Simulation summary

## Bi2O(SO4) (space group I4_1/a, tetragonal)
r2SCAN+rVV10 results
net magnetic moment per formula unit: 0.00 μB

## Y2FeScO6 (space group R3, rhombohedral)
r2SCAN+U results
net magnetic moment per formula unit: 0.00 μB